Simulation summary

Q: What does r2SCAN+SOC give for tetragonal ordered PtIn0.2Al0.8 (space group P4/mmm)?
A: The formation energy from the elements is -0.86 eV/atom.

Task: estimate the r²SCAN result for monoclinic AuGaS2 (space group Cc).
Answer: n for E ∥ (θ = 25° from z, φ = 180° from x) 2.549, nb 2.565 and n for E ∥ (θ = 65° from z, φ = 0° from x) 2.740

Q: What does r2SCAN+D3(BJ) give for monoclinic HfSnSe4 (space group C2/m)?
A: The D_calc is 6.474 g/cm3, the mean NN distance is 2.677 Å, the lattice constant a is 12.71 Å, the cell parameter along the b axis is 3.773 Å, the length of lattice vector c is 6.639 Å and the interaxial angle β in the conventional cell is 98.75 deg.

Q: What does r²SCAN give for orthorhombic CaSn2O4 (space group Imma)?
A: The bulk modulus K is 77 GPa.

Task: estimate the r²SCAN result for orthorhombic W2Ir3B5 (space group Imm2).
Answer: main component Vzz of the EFG tensor at W 14.2 ×10²¹ V/m² and electric field gradient asymmetry η at the tungsten nucleus 0.70

Q: What does r²SCAN give for orthorhombic Sc3InO6 (space group Ibca)?
A: The formation energy from the elements is -3.33 eV/atom.

Q: What does r2SCAN shifted to the HSE06 gap give for rhombohedral Sc6AtO12 (space group R-3)?
A: The linear absorption coefficient (direct transitions, 589 nm) is 0.00 per μm.

Task: estimate the r²SCAN result for normal spinel MgAl2O4.
Answer: lowest ω_opt(Γ) (< 0 if imaginary) 270.2 1/cm, average lattice thermal conductivity at 300 K 37.90 W/(m·K) and κl,avg (300 K, no isotope scattering) 38.40 W/(m·K)
In the lab, it shows a thermal conductivity of 15.1 W/(m K) (spinel, ceramic).

Q: What does r2SCAN with HSE06 band edges give for an aluminum-on-germanium substitution (AlGe) in tetragonal Sr3GeO5 (space group P4/ncc) (remark: further charges may be stable)?
A: The no. of unpaired e⁻ (charge 0) is 1 and the no. of unpaired e⁻ (charge -1) is 0.00.

Q: What does PET-OMAD-S (machine-learned potential) give for tetragonal Ag2ZnSiS4 (space group I-42m)?
A: The bulk modulus K is 70 GPa.

Task: estimate the r²SCAN result for YTi4Rh5 (space group P4/mmm).
Answer: reflectance dip wavelength 560 nm and reflectance R(λ_dip) 44 %

Task: estimate the r²SCAN result for orthorhombic YFe2GeC (space group Cmcm) (remark: metallic, and in good metals electrons carry most of the heat).
Answer: ratio of bulk modulus to shear modulus 1.76, longitudinal speed of sound 5.98 km/s, S-wave velocity VS 3.40 km/s, mean sound speed 3.78 km/s, T_Debye 465 K and theoretical minimum κL 1.2 W/(m·K)

Q: What does r²SCAN give for the (21-30) surface plane of hexagonal Zr6CoGa2 (space group P-62m)?
A: The γ_surf is 1.79 J/m2.

Q: What does r²SCAN give for Sr8Zn2In (space group C2/m)?
A: The worst-axis ρ0λ is 54.3 ×10⁻¹⁶ Ω m² and the degree of spin polarization of the current is -75 %.

Task: estimate the r2SCAN with HSE06 band edges result for a TiSi2/Si(001) Schottky junction (remark: this method failed its lab check).
Answer: Ec − EF at the interface 0.45 eV and EF − Ev at the interface 0.67 eV
Experiment gives TiSi2 on Si a Schottky barrier for electrons of 0.6 eV (n-type Si; C54 phase TiSi2) and a Schottky barrier for holes of 0.49 eV (p-type Si).

Task: estimate the r2SCAN+rVV10 result for Zn/Al-doped In2O3 glass (11 cation % Zn and 10 cation % Al) (remark: a learned potential made the glass; this method failed its lab check; its conductivities tend to be low).
Answer: AF thermal conductivity at 600 K 0.869 W/(m·K)